DFT results

Task: estimate the r²SCAN with independent particles and HSE06's gap result for CaAl2Si2-type As2BaMg2.
Answer: spread of the onset of absorption between polarisations 0.04 eV, electronic permittivity by independent particles 7.92, limiting solar efficiency of a film 500 nm thick 12.5 % and absorption coefficient at 589 nm 0.00 per μm

Task: estimate the r2SCAN result for the 99Ru Mössbauer spectrum of V2RuPt2 [C2/m].
Answer: isomer shift against Ru metal (Ru) -0.11 mm/s, quadrupole coupling (Ru) -0.51 mm/s, field gradient Vzz (Ru) -6.61 ×10²¹ V/m² and field gradient's asymmetry (Ru) 0.84

Task: estimate the r²SCAN+rVV10 result for α-SeSn.
Answer: energy above hull 0.0 meV/atom, cohesive energy 3.56 eV/atom, density 6.04 g/cm³ and formation energy with spin-orbit coupling -0.469 eV/atom
In the lab, it shows a cohesive energy of 619 kJ/mol (heats of formation), a density of 6.179 g/cm³ and a formation enthalpy of -21.7 kcal/mol, or -0.471 eV/atom (298 K, hot-zone calorimetry).

Q: What does r²SCAN with HSE06 band edges give for Al on Mg's site in Mg3SeS2 [Immm] (site 4i at 0 0 0.33, in the growth that favours it most) (remark: further charges may be stable)?
A: The formation energy with Fermi level in mid gap is 0.15 eV.

Q: What does r2SCAN give for HN10Ta8 [P4] (spin polarization neglected)?
A: The computed band gap is 0.00 eV.

Q: What does r²SCAN+U+rVV10 give for Br6CoZr [C2/c]?
A: The electron effective mass is 8.30 electron masses.

Q: What does r2SCAN give for TaVB [Pnma]?
A: The mean interband ε2 from 800 to 2500 nm is 41.

Q: What does LDA give for HfTe6Ti2 [P-31m]?
A: The computed band gap is 0.00 eV.

Task: estimate the r²SCAN + spin-orbit coupling result for Ca3CrN4 [Pnma].
Answer: undoped conductivity over relaxation time (a, 900 K) 0.00019 ×10¹⁸ per Ω m s, undoped conductivity over relaxation time (b, 900 K) 0.00014 ×10¹⁸ per Ω m s and undoped conductivity over relaxation time (c, 900 K) 8.1e-05 ×10¹⁸ per Ω m s

Task: estimate the r²SCAN+rVV10 result for Ag2HfTe3 [P21/m].
Answer: hole mass (along b) 0.24 m_e, hole mass (at 3° from [101]) 3.4 m_e and hole mass (at 16° from [10−1]) 26 m_e

Q: What does r2SCAN give for GaMn3 [Fm-3m]?
A: The bulk modulus is 93 GPa.

Q: What does r²SCAN+rVV10 with HSE06 band edges give for the Ag2ZnSnS4 (001) (I-42m)/ZnS (100) (F-43m) heterojunction?
A: The valence offset (film less substrate) is -0.423 eV and the conduction offset (film less substrate) is -2.50 eV.

Q: What does r²SCAN + spin-orbit coupling give for mobile holes (h⁺) in CoGeTa [Pnma] (remark: The undoped crystal's own electrons and holes change the coefficient by 10 μV/K or more up to 10²¹ per cm³ at 300 K, up to 10²¹ at 600 K and up to 10²¹ at 900 K, and the second set's often at heavier doping and lower temperature too. Those values, of which some even have their sign reversed, hang on the overlap, and on giving electrons and holes the same relaxation time. HSE06 gives these bands no gap)?
A: The Seebeck coefficient at 300 K (doping 1e+18 per cm³) is 5 μV/K, the Seebeck coefficient at 300 K (doping 1e+19 per cm³) is 5 μV/K, the Seebeck coefficient at 300 K (doping 1e+20 per cm³) is 9 μV/K and the Seebeck coefficient at 300 K (doping 1e+21 per cm³) is 22 μV/K.

Task: estimate the r2SCAN result for GaMgRh [P-6m2].
Answer: field gradient Vzz (Mg) 0.32 ×10²¹ V/m², field gradient's asymmetry (Mg) 0.00, quadrupole coupling size (Mg) 1.52 MHz, highest NQR line (Mg) 0.456 MHz, field gradient Vzz (Rh) -4.31 ×10²¹ V/m² and field gradient's asymmetry (Rh) 0.00

Task: estimate the LAK result for NbPtS4 [P2/m].
Answer: density of states within about 0.2 eV of the Fermi level 0.599 states/eV per atom

Task: estimate the sX-LDA result for CaMgO6TaY [F-43m].
Answer: computed band gap 4.49 eV